DFT results

vdW-DF-cx run on Cs4F3Br (space group Pmmm) finished: average volume per atom = 32.1 Å3/atom
r2SCAN+rVV10 run on Mg₃NiSb (space group Pbam, no. 55) finished: average volume per atom = 20.1 Å3/atom
PBEsol run on AsMgPSi (space group C2, no. 5), I212121-ordered finished: average volume per atom = 22.0 Å3/atom
PET-MAD-S 1.6+D3(BJ) (machine-learned potential) run on As₅Ga₃In₂ (space group I-4m2, no. 119) finished: average volume per atom = 24.6 Å3/atom